DFT results

## monoclinic Li4SeO5 (space group C2/c, No. 15), electron carriers
HSE06 + SOC results
S (300 K, doping 1e+18 cm⁻³): -452 uV/K
S (300 K, doping 1e+19 cm⁻³): -258 uV/K
S (300 K, doping 1e+20 cm⁻³): -96 uV/K
S (300 K, doping 1e+21 cm⁻³): -24 uV/K